Q: What does a learned potential, harmonic, at constant volume, without any electrons' part, on a structure that the potential relaxed and DFT didn't give for Y<sub>5</sub>Mg<sub>4</sub>Ru<sub>4</sub> in I4/m (element: Ru)?
A: The harmonic phonon heat capacity at 298 K calculated with a machine-learned potential is 307 J/(mol K).

Task: estimate the DFT (r2SCAN) result for Y<sub>2</sub>AuIn in Amm2.
Answer: formation energy relative to the convex hull 45 meV per atom, cohesion energy 4.27 eV per atom, DOS at the Fermi level 0.63 per eV per atom, band value of the electronic specific heat coefficient 5.92 mJ/(mol K²), volumetric mass density 7.89 g cm⁻³ and formation energy per atom including spin-orbit coupling -0.770 eV per atom